Simulation summary

* AlCuTi (Cmcm, No. 63): PBE volume of the conventional unit cell (Z = 8) 353.0 Å³
* SbTeCl (P3m1): r²SCAN volume of the conventional unit cell (3 atoms) 97.92 Å³, volume per atom 32.64 Å³
* Hg<sub>2</sub>CdS<sub>2</sub>Se (Cmc2<sub>1</sub>, No. 36): PBEsol volume of the conventional unit cell (24 atoms) 632.5 Å³, volume per atom 26.35 Å³
* KCuF4 (I4/mcm): r²SCAN+U volume of the conventional unit cell (24 atoms) 366.2 Å³, volume per atom 15.26 Å³
* C15 Zn<sub>2</sub>Zr (Fd-3m, No. 227): optB86b-vdW volume of the conventional unit cell 394.6 Å³, number of formula units Z 8, volume per atom 16.44 Å³
* Mn<sub>3</sub>Ag<sub>2</sub>Sr<sub>4</sub>O<sub>8</sub>Se<sub>2</sub> (I4/mmm, No. 139): r²SCAN volume of the conventional unit cell (38 atoms) 559.0 Å³
* BaSeF (Cmce, No. 64): r²SCAN volume of the conventional unit cell (Z = 8) 615.4 Å³
* Bi<sub>2</sub>Na<sub>2</sub>Se<sub>3</sub>S (Imm2, No. 44): LDA volume of the conventional unit cell (16 atoms) 390.0 Å³
* Zn<sub>4</sub>CdSeTe<sub>4</sub> (Imm2, No. 44): Stillinger-Weber (force field) volume of the conventional unit cell (20 atoms) 564.3 Å³
* ZnCdS<sub>2</sub> (P-4m2, No. 115): MS2 volume of the conventional unit cell 89.28 Å³, number of atoms in the cell 4
* Ga<sub>4</sub>Mn<sub>2</sub>Y (I4/mmm, No. 139): r²SCAN+rVV10 volume of the conventional unit cell (Z = 2) 230.0 Å³
* K2IrAs2 (Amm2): PBE volume of the conventional unit cell 561.2 Å³, number of atoms in the cell 20
* SnGe<sub>3</sub> (P-4m2, No. 115): GFN1-xTB (tight binding) volume of the conventional unit cell (4 atoms) 104.3 Å³
* BeZn<sub>7</sub>Se<sub>7</sub>Te (P3m1, No. 156): PBEsol volume of the conventional unit cell (Z = 1) 358.7 Å³
* SbGa<sub>2</sub>NAs<sub>2</sub> (Imm2, No. 44): r²SCAN volume of the conventional unit cell (12 atoms) 249.8 Å³
* tetragonal zirconia: PBEsol volume of the conventional unit cell (6 atoms) 66.54 Å³
* CdBiSb (P1): r²SCAN+rVV10 volume of the conventional unit cell (Z = 2) 173.3 Å³
* silver hexachlororhenate (Ag<sub>2</sub>ReCl<sub>6</sub>) (R-3, No. 148): r²SCAN+rVV10 volume of the conventional unit cell (hexagonal axes, Z = 3) 607.5 Å³
* Sn<sub>2</sub>Cs<sub>2</sub>O<sub>3</sub> (R-3m, No. 166): PBE volume of the conventional unit cell (hexagonal axes) 581.7 Å³, number of atoms in the cell 21, volume per atom 27.70 Å³
* Ag<sub>3</sub>CaSr<sub>2</sub> (P4/mmm, No. 123): SevenNet-0 (machine-learned potential) volume of the conventional unit cell (6 atoms) 174.0 Å³, volume per atom 29.00 Å³
* TlRe3Se5 (P-1): r²SCAN+rVV10 volume of the conventional unit cell 416.5 Å³, number of atoms in the cell 18
* CSi<sub>3</sub> (Pmma, No. 51): GFN1-xTB (tight binding) volume of the conventional unit cell 133.1 Å³, number of formula units Z 2, volume per atom 16.64 Å³
* CdZn4S5 (R3m): PET-MAD-S 1.6 (machine-learned potential) volume of the conventional unit cell (hexagonal axes) 620.2 Å³, number of formula units Z 3
* Zr<sub>4</sub>GaSe<sub>8</sub> (F-43m, No. 216): r²SCAN+rVV10 volume of the conventional unit cell 1262 Å³, number of atoms in the cell 52, volume per atom 24.27 Å³
* Sc<sub>3</sub>LaN<sub>4</sub> (P-43m, No. 215): PET-MAD-S 1.6+D3(BJ) (machine-learned potential) volume of the conventional unit cell (8 atoms) 127.2 Å³
* LaCuSe2 (R-3m): HSE06 volume of the conventional unit cell (hexagonal axes) 404.7 Å³, number of formula units Z 3
* GaCr<sub>3</sub>B<sub>4</sub> (Pmmm, No. 47): revTPSS volume of the conventional unit cell 68.42 Å³, number of formula units Z 1
* TaPtNi2 (I4/mmm): MACE-MPA-0 (machine-learned potential) volume of the conventional unit cell (8 atoms) 109.7 Å³
* barium carbide (BaC<sub>2</sub>) (C2/c, No. 15): HSE06 volume of the conventional unit cell 280.4 Å³, number of formula units Z 4, volume per atom 23.36 Å³
* TlO<sub>2</sub>H (Pmn2<sub>1</sub>, No. 31): r²SCAN volume of the conventional unit cell 90.40 Å³, number of formula units Z 2, volume per atom 11.30 Å³
* In<sub>5</sub>NAs<sub>4</sub> (Imm2, No. 44): r²SCAN volume of the conventional unit cell (Z = 2) 507.3 Å³, volume per atom 25.36 Å³
* Sn<sub>3</sub>CoHf<sub>2</sub> (Cmmm, No. 65): r²SCAN volume of the conventional unit cell (12 atoms) 276.2 Å³, volume per atom 23.02 Å³